First-principles data

orthorhombic Cu2 La2 Rh1 [Cmcm, #63] was studied in r²SCAN, where its volume of the conventional unit cell equals 439.8 Å³, its number of atoms in the cell equals 20 and its volume per atom equals 21.99 Å³.
trigonal S2 Se4 Sn1 Zr2 [P3m1, #156] was studied in LDA, where its unit cell volume equals 207.5 Å³ and its number of formula units Z equals 1.
Within r²SCAN, Pt6AlSn [P4/mmm] is found to have a unit cell volume (8 atoms) of 124.1 Å³ and a volume per atom of 15.51 Å³.
Within r2SCAN+rVV10, orthorhombic Fe1 In1 Nb1 Ni1 [Imm2, #44] is found to have a conventional cell volume of 116.9 Å³, a number of formula units Z of 2 and a volume per atom of 14.61 Å³.
orthorhombic BiTaO4 (bismuth orthotantalate) [Cmc21, #36] was studied in PBEsol, where its conventional cell volume equals 330.7 Å³ and its number of atoms in the cell equals 24.
orthorhombic Ac1 Er6 Ir2 Po2 [Imm2, #44] was studied in r²SCAN, where its conventional cell volume (Z = 2) equals 619.1 Å³.
Within HSE06, Mg2InRu3Ir3Sn3 [Imm2] is found to have a unit cell volume (24 atoms) of 377.0 Å³.
orthorhombic Cu4 Ge1 Hg2 Se8 Sn1 [Amm2, #38] was studied in r²SCAN, where its unit-cell volume equals 767.6 Å³ and its number of atoms in the cell equals 32.
orthorhombic Ga6 Se1 [Pmna, #53] was studied in r²SCAN, where its volume of the unit cell (28 atoms) equals 687.7 Å³.
trigonal As1 Pb1 [P-3m1, #164] was studied in optPBE-vdW, where its unit cell volume (Z = 2) equals 126.8 Å³ and its volume per atom equals 31.70 Å³.
C20H34N4O8Pd [P-1] was studied in r2SCAN+rVV10, where its unit cell volume equals 549.4 Å³, its number of formula units Z equals 1 and its volume per atom equals 8.200 Å³.
HfTaNbMo3 [Cmm2] was studied in PET-MAD-S 1.6 (machine-learned potential), where its unit-cell volume equals 207.0 Å³, its number of formula units Z equals 2 and its volume per atom equals 17.25 Å³.
Within r²SCAN, HfTiFe4 [P-3m1] (remark: doubtful) is found to have a unit-cell volume of 167.2 Å³ and a number of formula units Z of 2.
Within r²SCAN, Mg2Fe3Ge4 [Fmmm] is found to have a unit cell volume of 565.9 Å³ and a number of formula units Z of 4.
cubic Mn1 Tl12 [Im-3, #204] was studied in r2SCAN+rVV10, where its unit cell volume (26 atoms) equals 733.3 Å³ and its volume per atom equals 28.20 Å³.
TaNiB [P-62m] was studied in PBE, where its unit cell volume equals 99.90 Å³ and its number of formula units Z equals 3.
Within r²SCAN, tetragonal Al6 Au1 Ba1 [P4/mmm, #123] is found to have a volume of the conventional unit cell of 169.3 Å³, a number of formula units Z of 1 and a volume per atom of 21.17 Å³.
monoclinic C4 Nb1 Ta1 Ti2 [P2/m, #10] was studied in optB86b-vdW, where its unit cell volume equals 85.44 Å³, its number of formula units Z equals 1 and its volume per atom equals 10.68 Å³.
Within r2SCAN+rVV10, tetragonal Mg1 Mn1 Sn1 [P4/nmm, #129] is found to have a volume of the conventional unit cell (Z = 2) of 124.0 Å³.
Within PBEsol, tetragonal B2 Mg1 Mo2 [P4/mbm, #127] is found to have a unit cell volume (10 atoms) of 111.8 Å³.
cubic F6 In2 Si1 [Fm-3m, #225] was studied in r²SCAN, where its volume of the conventional unit cell equals 600.8 Å³ and its number of atoms in the cell equals 36.
tetragonal Ca1 Hf1 O6 Pb1 Ti1 [I-4, #82] was studied in PBEsol+U, where its unit cell volume equals 250.7 Å³, its number of formula units Z equals 2 and its volume per atom equals 12.53 Å³.
tetragonal La1 Lu1 O6 Sc2 [I-42m, #121] was studied in SevenNet-0 (machine-learned potential), where its volume of the unit cell equals 256.3 Å³, its number of formula units Z equals 2 and its volume per atom equals 12.81 Å³.
Within PET-OMat-S (machine-learned potential), trigonal Cr1 N6 Nb1 Si4 [P-3m1, #164] is found to have a unit-cell volume of 110.2 Å³ and a number of formula units Z of 1.